Calculated properties

At the r²SCAN level, ZrNb2H6 (Immm) shows a current spin polarization (I_maj − I_min)/(I_maj + I_min) of 0.00 %, a minimum plasma energy ħω_p over all directions of 3.81 eV, a free-carrier plasma frequency along the direction where it is highest of 4.24 eV, a resistivity–mean free path product of 13.9 10⁻¹⁶ Ω m², a best-axis resistivity scaling figure of merit ρ_0 × λ of 12.8 10⁻¹⁶ Ω m² and a resistivity × electron MFP, worst axis of 16.1 10⁻¹⁶ Ω m².
At the r²SCAN level, monoclinic potassium technetium sulfide K2Tc3S6 (C2/c, #15) shows an elastic stiffness C44 of 26.1 GPa, an elastic stiffness C55 of 15.6 GPa, an elastic stiffness C66 of 23.7 GPa, an elastic stiffness C15 of -1.8 GPa, an elastic stiffness C25 of 1.4 GPa and an elastic stiffness C35 of 4.0 GPa.
At the r²SCAN level, rhombohedral Ir-Pt compound IrPt3 (R-3m, #166) shows an ε_1 at 633 nm of -26 and an imaginary part of the dielectric function at 633 nm of 26.
According to HSE06, trigonal barium magnesium oxide BaMgO2 (P3_121, #152) has a net spin moment of 0.0 Bohr magnetons per atom.
According to BEEF-vdW, cubic Mg3Al2Si3O12 (Ia-3d, #230) has a formation energy of -2.9 eV atom⁻¹. In experiments on Mg3Al2Si3O12 (Ia-3d), the formation enthalpy is -6298 kJ/mol, or -3.2636 eV/atom (pyrope, 298 K).
According to r²SCAN, cubic Ni-Ga-Sn compound NiGaSn (F-43m, #216) has a volumetric mass density of 7.95 g cm⁻³, a signed distance to the hull of all other phases (positive above) of 44 meV/atom, a cohesive energy of 3.82 eV atom⁻¹ and a Fermi-level density of states of 0.31 per eV per atom.
At the r²SCAN level, tetragonal Sr-Ag-Au-Zn compound Sr2AgAu4Zn3 (P-4m2, #115) shows an intensity reflection coefficient at 450 nm of 71 %, an intensity reflection coefficient at 550 nm of 73 %, an intensity reflection coefficient at 633 nm of 70 % and an intensity reflection coefficient at 650 nm of 70 %.
At the r²SCAN level, monoclinic rubidium yttrium plutonium oxide Rb3Y2PuO6 (C2/m, #12) shows a conduction-band density-of-states effective mass of 0.98 m₀, a conduction band effective density of states N_c at 300 K of 2.4e+19 per cm³, an energy offset of the next same-spin conduction band of 0.06 eV, a hole DOS mass m_dh of 22 m₀, an effective density of states in the valence band at 300 K of 2.7e+21 per cm³ and a ΔE to next VB (same spin) of 0.00 eV.